First-principles data

We ran r2SCAN on tetragonal hafnium tantalum silicide (Hf₂TaSi₂) (P4/mbm) and found that its bulk modulus B is 175 GPa.

When tetragonal gallium zirconium molybdenum oxide (GaZrMoO₆) (P4₂nm) is calculated with r²SCAN+U shifted to the HSE06 gap, the theoretical offset of the absorption onset above the band gap is 0.03 eV, the lowest photon energy with direct absorption coefficient α_dir ≥ 10 μm⁻¹ is 3.54 eV, the α at 589 nm (direct transitions only) is 0.00 per μm and the ideal solar cell efficiency η (thickness L = 0.5 μm, direct absorption) is 12.3 %.

We ran r2SCAN on trigonal ordered Zr₀.₇₅Ti₀.₂₅As (P3m1) (remark: metallic, and in good metals electrons carry most of the heat) and found that its bulk-to-shear modulus ratio is 1.74, its longitudinal speed of sound is 5.82 km/s, its shear-wave speed cs is 3.32 km/s, its Debye sound velocity vD is 3.69 km/s, its Debye temp. is 407 K and its κph,min is 0.95 W m⁻¹ K⁻¹.

When the Asᵢ defect in molybdenite (MoS₂) (P6₃/mmc) (at the allowed chemical potentials that minimize its formation energy) is calculated with r²SCAN+rVV10 with HSE06 band edges, the formation energy in the +1 charge state with the Fermi level at the valence band maximum is 3.74 eV, the formation energy in the 0 charge state with the Fermi level at the valence band maximum is 4.57 eV, the formation energy in the -1 charge state with the Fermi level at the valence band maximum is 5.18 eV and the formation energy in the -2 charge state with the Fermi level at the valence band maximum is 6.98 eV.

We ran r²SCAN+rVV10 on monoclinic Br2 H6 N2 Pb1 (C2/m) and found that its Vzz(Br) is -11.4 ×10²¹ V/m², its EFG asymmetry parameter η at the Br site is 0.07, its size of the Br NMR quadrupolar coupling CQ is 85.1 MHz and its highest zero-field quadrupole resonance frequency of the Br nuclei is 42.6 MHz.

As measured, B (phase not stated) has a band gap of 1.6 eV (298 K, indirect). We ran GW (G0W0@r²SCAN) on α-B (R-3m) and found that its theoretical band gap is 2.1 eV.

We ran rSCAN on WIr2Ga (P4/mmm) (remark: doubtful: it includes the strain energy of another functional's geometry) and found that its formation energy is -0.4 eV atom⁻¹.

When β1-Cu₃Al is calculated with PBEsol+D3(BJ), the lowest zone-centre optic mode frequency (negative when imaginary) is 177.3 cm-1.

When a P3̄m1 BaMg₂As₂ (0001)/Cmcm La₃TaO₇ (110) stack is calculated with r²SCAN+rVV10 with HSE06 band edges, the Ev(BaMg₂As₂) - Ev(La₃TaO₇) is 2.82 eV and the Ec(BaMg₂As₂) - Ec(La₃TaO₇) is -0.539 eV.

When triclinic C₂₀H₁₁Br₂NO₂ (P1̄) is calculated with r²SCAN+rVV10, the mean net atomic charge of C from Bader analysis is 0.15 e, the mean net atomic charge of H from Bader analysis is 0.07 e, the mean net atomic charge of O from Bader analysis is -1.19 e, the mean net atomic charge of N from Bader analysis is -1.27 e and the mean net atomic charge of Br from Bader analysis is -0.06 e.

We ran r²SCAN+rVV10 on orthorhombic Cu1 I1 P4 Se3 (Cmce) and found that its mean net atomic charge of Cu from Bader analysis is 0.38 e, its mean net atomic charge of P from Bader analysis is 0.18 e, its mean net atomic charge of Se from Bader analysis is -0.22 e and its mean net atomic charge of I from Bader analysis is -0.42 e.

When tetragonal intermetallic CrAu₂Pd (P4/mmm) is calculated with PBEsol, the N(E) within ~0.4 eV of EF is 0.670 states/eV per atom, the spin polarization near EF is 80.34 % and the maximum local spin moment is 3.588 μ_B.

We ran r2SCAN on monoclinic I1 O8 P2 Tl1 (C2/m) and found that its Vzz(Tl) is -6.60 ×10²¹ V/m², its EFG asymmetry parameter η at the Tl site is 0.25, its Vzz(P) is -5.38 ×10²¹ V/m², its EFG asymmetry parameter η at the P site is 0.11, its Vzz(I) is -14.6 ×10²¹ V/m² and its EFG asymmetry parameter η at the I site is 0.13.

When orthorhombic calcium lanthanum silicide (CaLaSi₂) (Pmc2₁) is calculated with r2SCAN, the per-atom electron population of the occupied La(5d) states is 2.4, the DOS-weighted average of E − EF over occupied La 5d states is -2.11 eV, the per-atom electron population of the occupied La(4f) states is 0.1, the DOS-weighted average of E − EF over occupied La 4f states is -1.75 eV, the per-atom electron population of the occupied Si(3p) states is 3.1 and the DOS-weighted average of E − EF over occupied Si 3p states is -2.76 eV.

We ran r2SCAN on monoclinic As2 Si1 Zr1 (Pm) and found that its imaginary dielectric function ε2 (interband only) at 0.5 eV is 21, its imaginary dielectric function ε2 (interband only) at 0.75 eV is 19, its imaginary dielectric function ε2 (interband only) at 1 eV is 18, its imaginary dielectric function ε2 (interband only) at 1.25 eV is 19, its imaginary dielectric function ε2 (interband only) at 1.5 eV is 18 and its imaginary dielectric function ε2 (interband only) at 2 eV is 17.

When a-In₂O₃–SnO₂–ZnO (20.5 mol% In₂O₃, 41 mol% SnO₂, 38.6 mol% ZnO) is calculated with r²SCAN+rVV10 (remark: a learned potential made the glass), the κ_min (Cahill-Pohl, 300 K) is 0.93 W m⁻¹ K⁻¹, the high-temperature k_min from the Cahill model is 1.0 W m⁻¹ K⁻¹, the speed of sound (longitudinal) is 5.03 km/s and the shear-wave velocity VS is 2.55 km/s.